PET-OMAD-S (machine-learned potential) run on tetragonal ordered ZnSe0.4Te0.6 (I-4m2) finished: volume of the conventional unit cell = 513.8 Å³, number of atoms in the cell = 20, volume per atom = 25.69 Å³